Within r2SCAN, FeTaAs (Pnma) is found to have an arsenic electric field gradient (V_zz) of -2.13 ×10²¹ V/m², an electric field gradient asymmetry η at the arsenic nucleus of 0.93, an absolute value of the nuclear quadrupole coupling constant of arsenic of 16.0 MHz and a position of the highest-frequency peak in the arsenic NQR spectrum of 9.07 MHz. HfYb₂H₈ (Imm2) was studied in r2SCAN, where its hafnium electric field gradient (V_zz) equals 23.5 ×10²¹ V/m², its electric field gradient asymmetry η at the hafnium nucleus equals 0.16, its absolute value of the nuclear quadrupole coupling constant of hafnium equals 1911 MHz and its position of the highest-frequency peak in the hafnium NQR spectrum equals 408 MHz. LaTi2O5 (Pmmn) was studied in r2SCAN+U, where its lanthanum electric field gradient (V_zz) equals -18.8 ×10²¹ V/m², its electric field gradient asymmetry η at the lanthanum nucleus equals 0.82, its absolute value of the nuclear quadrupole coupling constant of lanthanum equals 93.5 MHz, its position of the highest-frequency peak in the lanthanum NQR spectrum equals 18.6 MHz, its titanium electric field gradient (V_zz) equals 4.87 ×10²¹ V/m² and its electric field gradient asymmetry η at the titanium nucleus equals 0.46. KYSiS4 (P21) was studied in r2SCAN, where its silicon electric field gradient (V_zz) equals -1.08 ×10²¹ V/m² and its electric field gradient asymmetry η at the silicon nucleus equals 0.58. PtB (R3̄m) was studied in r2SCAN, where its boron electric field gradient (V_zz) equals -0.69 ×10²¹ V/m², its electric field gradient asymmetry η at the boron nucleus equals 0.00, its absolute value of the nuclear quadrupole coupling constant of boron equals 0.682 MHz and its position of the highest-frequency peak in the boron NQR spectrum equals 0.341 MHz. Within r2SCAN+U+rVV10, MnKAsCl₆ (P312) is found to have a potassium electric field gradient (V_zz) of -0.72 ×10²¹ V/m², an electric field gradient asymmetry η at the potassium nucleus of 0.00, an absolute value of the nuclear quadrupole coupling constant of potassium of 1.05 MHz, a position of the highest-frequency peak in the potassium NQR spectrum of 0.524 MHz, a manganese electric field gradient (V_zz) of 0.24 ×10²¹ V/m² and an electric field gradient asymmetry η at the manganese nucleus of 0.00. La₂ON (P3̄m1) was studied in r2SCAN, where its lanthanum electric field gradient (V_zz) equals -7.65 ×10²¹ V/m², its electric field gradient asymmetry η at the lanthanum nucleus equals 0.00, its absolute value of the nuclear quadrupole coupling constant of lanthanum equals 38.1 MHz, its position of the highest-frequency peak in the lanthanum NQR spectrum equals 8.17 MHz, its oxygen electric field gradient (V_zz) equals -0.64 ×10²¹ V/m² and its electric field gradient asymmetry η at the oxygen nucleus equals 0.00. WMgCa₂N₄ (Pmn2₁) was studied in r2SCAN, where its calcium electric field gradient (V_zz) equals -2.80 ×10²¹ V/m², its electric field gradient asymmetry η at the calcium nucleus equals 0.26, its absolute value of the nuclear quadrupole coupling constant of calcium equals 2.76 MHz, its position of the highest-frequency peak in the calcium NQR spectrum equals 0.587 MHz, its magnesium electric field gradient (V_zz) equals -0.61 ×10²¹ V/m² and its electric field gradient asymmetry η at the magnesium nucleus equals 0.90. Within r2SCAN, Pt₉Ca₂Sr (R3̄m) is found to have a strontium electric field gradient (V_zz) of 8.12 ×10²¹ V/m², an electric field gradient asymmetry η at the strontium nucleus of 0.00, an absolute value of the nuclear quadrupole coupling constant of strontium of 59.9 MHz, a position of the highest-frequency peak in the strontium NQR spectrum of 9.98 MHz, a calcium electric field gradient (V_zz) of 0.35 ×10²¹ V/m² and an electric field gradient asymmetry η at the calcium nucleus of 0.00. Cr₂V (I4/mmm) was studied in r2SCAN, where its vanadium electric field gradient (V_zz) equals 1.03 ×10²¹ V/m², its electric field gradient asymmetry η at the vanadium nucleus equals 0.00, its absolute value of the nuclear quadrupole coupling constant of vanadium equals 1.29 MHz, its position of the highest-frequency peak in the vanadium NQR spectrum equals 0.277 MHz, its chromium electric field gradient (V_zz) equals -0.18 ×10²¹ V/m² and its electric field gradient asymmetry η at the chromium nucleus equals 0.00. TiV4Si3 (I4/mcm) was studied in r2SCAN, where its titanium electric field gradient (V_zz) equals 5.78 ×10²¹ V/m², its electric field gradient asymmetry η at the titanium nucleus equals 0.00, its absolute value of the nuclear quadrupole coupling constant of titanium equals 34.5 MHz, its position of the highest-frequency peak in the titanium NQR spectrum equals 7.40 MHz, its vanadium electric field gradient (V_zz) equals 0.95 ×10²¹ V/m² and its electric field gradient asymmetry η at the vanadium nucleus equals 0.27. Within r2SCAN, SnV₈Nb₃ (P3m1) is found to have a tin electric field gradient (V_zz) of 1.12 ×10²¹ V/m² and an electric field gradient asymmetry η at the tin nucleus of 0.00. Within r2SCAN, Ag₂La₃ (I4/mmm) is found to have a silver electric field gradient (V_zz) of -1.78 ×10²¹ V/m² and an electric field gradient asymmetry η at the silver nucleus of 0.00. Within r2SCAN+rVV10, KRbSiTeS₂ (C2/m) is found to have a rubidium electric field gradient (V_zz) of -3.34 ×10²¹ V/m², an electric field gradient asymmetry η at the rubidium nucleus of 0.99, an absolute value of the nuclear quadrupole coupling constant of rubidium of 10.8 MHz, a position of the highest-frequency peak in the rubidium NQR spectrum of 6.22 MHz, a potassium electric field gradient (V_zz) of -1.05 ×10²¹ V/m² and an electric field gradient asymmetry η at the potassium nucleus of 0.61. Within r2SCAN, NbBaTeO₆ (P3̄1c) is found to have a barium electric field gradient (V_zz) of -2.87 ×10²¹ V/m², an electric field gradient asymmetry η at the barium nucleus of 0.00, an absolute value of the nuclear quadrupole coupling constant of barium of 16.4 MHz, a position of the highest-frequency peak in the barium NQR spectrum of 8.18 MHz, a niobium electric field gradient (V_zz) of -2.61 ×10²¹ V/m² and an electric field gradient asymmetry η at the niobium nucleus of 0.00. α-ZnP2O6 (C2/c) was studied in r2SCAN, where its zinc electric field gradient (V_zz) equals -2.47 ×10²¹ V/m², its electric field gradient asymmetry η at the zinc nucleus equals 0.03, its absolute value of the nuclear quadrupole coupling constant of zinc equals 7.29 MHz, its position of the highest-frequency peak in the zinc NQR spectrum equals 2.19 MHz, its phosphorus electric field gradient (V_zz) equals -7.42 ×10²¹ V/m² and its electric field gradient asymmetry η at the phosphorus nucleus equals 0.30.